Q: What does r2SCAN give for La₂NiPdP₂ [P6̄m2]?
A: The volume of the conventional unit cell (6 atoms) is 121.3 Å³ and the volume per atom is 20.22 Å³.

Q: What does r²SCAN+rVV10 give for LaScTe₃ [Pnma]?
A: The conventional cell volume is 630.6 Å³ and the number of atoms in the cell is 20.

Q: What does HSE06 give for TeO₂ [Ima2]?
A: The conventional cell volume is 411.4 Å³, the number of atoms in the cell is 24 and the volume per atom is 17.14 Å³.

Q: What does PBE+D3(BJ) give for CdI2-type SiS₂?
A: The cell volume V is 53.23 Å³ and the number of atoms in the cell is 3.

Q: What does r2SCAN give for RbCuS4 [C2/c]?
A: The unit cell volume is 605.0 Å³ and the number of formula units Z is 4.

Q: What does r2SCAN give for BaAl3 [Pmma]?
A: The unit cell volume (8 atoms) is 204.7 Å³ and the volume per atom is 25.59 Å³.

Task: estimate the vdW-DF-cx result for ScSb₃Se₂Te₄ [R3m].
Answer: unit cell volume (hexagonal axes, Z = 3) 884.3 Å³

Task: estimate the r2SCAN result for Rb2SrSn2Se4 [C2/m].
Answer: volume of the unit cell 600.7 Å³, number of atoms in the cell 18 and volume per atom 33.37 Å³

Q: What does SevenNet-0+D3(BJ) (machine-learned potential) give for Pb₂AlTaO₆ [Fm3̄m]?
A: The cell volume V (40 atoms) is 487.4 Å³ and the volume per atom is 12.18 Å³.

Task: estimate the r2SCAN result for SrZnCdGeSi [C2].
Answer: cell volume (10 atoms) 214.7 Å³

Task: estimate the SevenNet-l3i5 (machine-learned potential) result for Mn2FeNi [P4/mmm] (remark: doubtful: it relaxed to a cell whose proportions differ from the given one's by over 8%).
Answer: unit-cell volume 46.19 Å³ and number of atoms in the cell 4

Task: estimate the PBEsol result for Hf₃ScP₂ [P4̄m2].
Answer: cell volume (6 atoms) 102.8 Å³

Task: estimate the r2SCAN result for Mg₆Sb₃As [R3̄m].
Answer: unit cell volume (hexagonal axes) 822.6 Å³ and number of formula units Z 3

Q: What does SevenNet-l3i5 (machine-learned potential) give for Mg2Co3Ga [R-3m]?
A: The unit cell volume (hexagonal axes, 18 atoms) is 252.5 Å³.

Task: estimate the PET-MAD-S 1.6 (machine-learned potential) result for Ba₂CdAs₂ [Cmc2₁].
Answer: unit cell volume (Z = 4) 655.8 Å³

Task: estimate the r2SCAN result for NiCu₄Sn [F4̄3m].
Answer: cell volume V 313.1 Å³, number of atoms in the cell 24 and volume per atom 13.05 Å³